Q: What does Meep, on r2SCAN with the gap of HSE06 give for HfTiO4 [Pbcn]?
A: The flat-lens zone efficiency at λ = 365 nm is 85 %.